DFT results

| compound | space group | method | result |
|---|---|---|---|
| Mg2Zn3Al | Fmmm | DFT (r2SCAN) | hull distance 73 meV/atom; E_coh per atom 1.96 eV atom⁻¹; DOS(E_F) 0.32 per eV per atom; Sommerfeld constant without mass enhancement 4.56 mJ/(mol K²); crystal density 4.42 g cm⁻³ |
| Ga₂AuTi | Cmcm | DFT (r2SCAN) | hull distance 75 meV/atom; E_coh per atom 3.79 eV atom⁻¹; DOS(E_F) 0.25 per eV per atom; Sommerfeld constant without mass enhancement 2.32 mJ/(mol K²); crystal density 9.79 g cm⁻³; formation energy E_f calculated with spin–orbit coupling (SOC) -0.358 eV atom⁻¹ |
| CuEu₂N₂ | I4/mmm | DFT (r2SCAN) | hull distance 0.0 meV/atom; E_coh per atom 4.51 eV atom⁻¹; DOS(E_F) 0.95 per eV per atom; Sommerfeld constant without mass enhancement 11.20 mJ/(mol K²); crystal density 8.15 g cm⁻³ |
| Pd₂BaGe | R-3m | DFT (r2SCAN) | hull distance 55 meV/atom; E_coh per atom 4.21 eV atom⁻¹; DOS(E_F) 0.57 per eV per atom; Sommerfeld constant without mass enhancement 5.36 mJ/(mol K²); crystal density 7.47 g cm⁻³ |